SOGGA11 run on tetragonal Sn4Al4Au8Sr3Ba [I4mm, tetragonal] finished: unit cell volume (40 atoms) = 962.1 Å³, volume per atom = 24.05 Å³
PET-OMAD-S (machine-learned potential) run on orthorhombic InTl3La6 [Pmm2, orthorhombic] finished: unit cell volume (Z = 1) = 308.4 Å³, volume per atom = 30.84 Å³
GGA-PBEsol run on triclinic W2CuYO8 [P-1, triclinic] finished: unit cell volume = 153.3 Å³, number of formula units Z = 1
r2SCAN meta-GGA run on trigonal Cd12S9Te2Se [P31m, trigonal] finished: unit cell volume (Z = 1) = 653.3 Å³
GFN1-xTB (tight binding) run on trigonal SnSi11 [P3m1, trigonal] finished: unit cell volume (Z = 1) = 272.3 Å³
HSE06 hybrid DFT run on tetragonal GaIn2BN4 [I-42m, tetragonal] finished: unit cell volume (16 atoms) = 183.6 Å³
optB88-vdW run on monoclinic Sb4SeSTe4 [Pm, monoclinic] finished: unit cell volume (10 atoms) = 325.6 Å³
DFT-LDA run on monoclinic Ge [C2/m, monoclinic] finished: unit cell volume = 363.9 Å³, number of atoms in the cell = 16
MACE-MPA-0 (machine-learned potential) run on Ag2Ca2SbAs [Pmm2] finished: unit cell volume = 150.3 Å³, number of formula units Z = 1
r2SCAN meta-GGA run on cubic IrFeHfSc [F-43m, cubic] finished: unit cell volume = 260.0 Å³, number of formula units Z = 4, volume per atom = 16.25 Å³
GGA-PBE run on tetragonal Ti2YCsO6 [P4/mmm, tetragonal] finished: unit cell volume (Z = 1) = 124.8 Å³, volume per atom = 12.48 Å³
GGA-PBEsol run on cubic Cr [Im-3m, cubic] finished: unit cell volume = 22.35 Å³, number of atoms in the cell = 2
r2SCAN meta-GGA run on Ni3In2S2 [R-3m] finished: unit cell volume (hexagonal axes, Z = 3) = 337.5 Å³
DFT-LDA run on rhombohedral Po2Bi2S [R-3m, rhombohedral] finished: unit cell volume (hexagonal axes, 15 atoms) = 473.0 Å³
r2SCAN meta-GGA run on orthorhombic Ru2Mn [Cmcm, orthorhombic] finished: unit cell volume (12 atoms) = 161.3 Å³
LAK run on cubic SnCd3Te4 [Pm-3m, cubic] finished: unit cell volume (8 atoms) = 248.3 Å³
r2SCAN meta-GGA run on GaTa2C MAX phase [P63/mmc, hexagonal] finished: unit cell volume (Z = 2) = 113.4 Å³
SevenNet-0+D3(BJ) (machine-learned potential) run on monoclinic Sb2OSTe [C2/m, monoclinic] finished: unit cell volume = 475.8 Å³, number of formula units Z = 4
MACE-MPA-0 (machine-learned potential) run on orthorhombic NbTiO4 [Cmmm, orthorhombic] finished: unit cell volume = 138.3 Å³, number of formula units Z = 2
GGA-PBEsol run on Rb2PbCdBr6 [P4/mmm] finished: unit cell volume (10 atoms) = 366.1 Å³, volume per atom = 36.61 Å³
HSE06 hybrid DFT run on Ir4Sn3Pb5 [P-43m] finished: unit cell volume = 276.1 Å³, number of atoms in the cell = 12
PET-OMat-S (machine-learned potential) run on cubic Lu4C3 [I-43d, cubic] finished: unit cell volume = 446.7 Å³, number of atoms in the cell = 28
SevenNet-l3i5 (machine-learned potential) run on trigonal ordered Sn0.25Ge0.75 [P3m1, trigonal] finished: unit cell volume = 211.8 Å³, number of atoms in the cell = 8, volume per atom = 26.48 Å³
vdW-DF-cx run on TbB4 [P4/mbm] finished: unit cell volume (Z = 4) = 202.4 Å³